r²SCAN predicts that MnPt4Zn5 (Pmma) has a unit cell volume (20 atoms) of 284.2 Å³ and a volume per atom of 14.21 Å³. GGA-PBE predicts that HfBaH6 (#166) has a volume of the conventional unit cell (hexagonal axes) of 221.1 Å³, a number of formula units Z of 3 and a volume per atom of 9.212 Å³. r²SCAN predicts that IrCuCs2I6 (#225) has a cell volume of 1433 Å³, a number of formula units Z of 4 and a volume per atom of 35.81 Å³. PET-OMat-S (machine-learned potential) gives Cd2SSe (R-3m) a unit cell volume (hexagonal axes) of 267.2 Å³, a number of formula units Z of 3 and a volume per atom of 22.27 Å³. revTPSS predicts that FeB-type ThSi has a unit cell volume of 189.9 Å³ and a number of atoms in the cell of 8. PET-MAD-S 1.6 (machine-learned potential) gives LuBa2PO6 (#225) a unit cell volume of 502.4 Å³ and a number of atoms in the cell of 40. r²SCAN gives AlPt12Fe3 (#123) a unit cell volume of 234.7 Å³ and a number of atoms in the cell of 16. GGA-PBEsol gives ordered SrSe0.5Te0.5 (#123) a unit cell volume of 132.1 Å³ and a number of atoms in the cell of 4. r²SCAN predicts that HfZn2O4 (#95) has a conventional cell volume of 327.9 Å³ and a number of atoms in the cell of 28. optB86b-vdW predicts that MgK2Cl4 (#139) has a cell volume of 375.1 Å³ and a number of atoms in the cell of 14. rSCAN predicts that Ti3Sb (#221) has a unit cell volume of 70.85 Å³, a number of formula units Z of 1 and a volume per atom of 17.71 Å³. r²SCAN+U gives InCe2KBr8 (#10) a unit-cell volume of 477.8 Å³ and a number of formula units Z of 1. SevenNet-0 (machine-learned potential) predicts that rock-salt AgCl has a cell volume V of 177.2 Å³, a number of formula units Z of 4 and a volume per atom of 22.15 Å³. r²SCAN+rVV10 predicts that Bi2Rh4Ti5 (#139) has a volume of the unit cell (Z = 2) of 393.6 Å³. r²SCAN predicts that Y3Ir4P4 (Immm) has a volume of the conventional unit cell of 378.8 Å³ and a number of formula units Z of 2. r²SCAN+D3(BJ) predicts that NbZrN2 (#51) has a cell volume (8 atoms) of 89.65 Å³.